Simulation summary

silver magnesium bromide (Ag2Mg3Br8) (space group C2/m, #12) was studied in r2SCAN+rVV10, where its E_form equals -1.3 eV atom⁻¹.
I4/mcm CsN3(100) contacted by Fm-3m Ag(111) was studied in r2SCAN+rVV10 with HSE06 band edges (remark: this method failed a lab check: a barrier's change between two metals on one substrate), where its n-type Schottky barrier height equals 2.51 eV and its p-type Schottky barrier height equals 2.89 eV.
Within DFT-r2SCAN, SrPdO3 (space group R-3c) is found to have an EFG Vzz (Sr) of 4.58 ×10²¹ V/m², an asymmetry parameter η of the Sr EFG tensor of 0.00, a magnitude of CQ(Sr) of 33.8 MHz, a highest pure quadrupole resonance frequency of strontium of 5.63 MHz, an EFG Vzz (O) of 17.6 ×10²¹ V/m² and an asymmetry parameter η of the O EFG tensor of 0.40.
Within DFT-PBEsol, RuTeSe (space group Pmn2_1, #31) is found to have a compression modulus of 134 GPa.
ytterbium beryllium silicide (Yb2BeSi3) (space group Fmmm, #69) was studied in DFT-r2SCAN, where its minimum beryllium–silicon bond distance d_min equals 2.17 Å and its minimum ytterbium–silicon bond distance d_min equals 3.01 Å.
Within DFT-r2SCAN, Rb2Zr(IO3)6 (space group R-3, #148) (T = 600 K) is found to have a third-order force as a percentage of the second-order force for classical thermal displacements of 23, a four-phonon percentage of the total scattering rate of heat-carrying phonons of 22 and a coherence contribution to lattice thermal conductivity in percent of 59.
Within DFT-r2SCAN, a neutral Zn vacancy defect (Vac_{Zn}) in melilite-type Sr2ZnGe2O7 (zinc chemical potential at its upper limit) is found to have a Δμ_tot of 0.0 μ_B.
Within DFT-r2SCAN, molybdenum niobium nitride (MoNb5N6) (space group P-6m2, #187) is found to have an E_form of -1.1 eV atom⁻¹.
yttrium manganese iridium silicide (Y2MnIr4Si3) (space group P-4m2, #115) was studied in DFT-r2SCAN, where its ⟨V_Bader⟩(Y) equals 14.4 Å³, its ⟨V_Bader⟩(Mn) equals 11.3 Å³, its ⟨V_Bader⟩(Ir) equals 23.7 Å³ and its ⟨V_Bader⟩(Si) equals 11.0 Å³.
Within DFT-HSE06, magnesium cadmium telluride (MgCd3Te4) (space group I-42m, #121) (-0.75% (110) biaxial strain) is found to have a conduction-band effective mass of 0.13 mₑ.
rubidium sodium rhenium oxide (RbNaRe2O8) (space group C2/m, #12) was studied in r2SCAN shifted to the HSE06 gap, where its refractive index at 589 nm for light polarized nearly perpendicular to the ab plane equals 1.84, its refractive index for 589 nm light polarised parallel to the b-axis equals 1.85 and its n (λ = 589 nm, E at 8° to a) equals 1.86.
Within r2SCAN+rVV10, palladium tin phosphide (PdSn4P2) (space group P2/m, #10) is found to have an EFG Vzz (P) of -1.05 ×10²¹ V/m² and an asymmetry parameter η of the P EFG tensor of 0.63.